DFT results

Crystal; Space group; Theory; Result
intermetallic La2Pd2Au3; C2/m, No. 12; r²SCAN; "elastic constant (C11) 142 GPa; elastic constant (C12) 83.2 GPa; elastic constant (C13) 76.7 GPa; elastic constant (C22) 137 GPa; elastic constant (C23) 99.2 GPa; elastic constant (C33) 121 GPa"
Cu2MnSiTe4; I-42m; r²SCAN+rVV10 and PBEsol+U; "elastic constant (C11) 75.9 GPa; elastic constant (C12) 49.1 GPa; elastic constant (C13) 46.3 GPa; elastic constant (C33) 74.4 GPa; elastic constant (C44) 29.9 GPa; elastic constant (C66) 31.3 GPa"
Sr4LaFe4CrO15; Cm; r²SCAN+U; "elastic constant (C11) 240 GPa; elastic constant (C12) 103 GPa; elastic constant (C13) 95.0 GPa; elastic constant (C22) 307 GPa; elastic constant (C23) 84.9 GPa; elastic constant (C33) 294 GPa"
C12H19NNiSi; P-1; r²SCAN+rVV10; "elastic constant (C44) 5.9 GPa; elastic constant (C55) 7.9 GPa; elastic constant (C66) 8.2 GPa; elastic constant (C14) -1.6 GPa; elastic constant (C15) 1.4 GPa; elastic constant (C16) -2.2 GPa"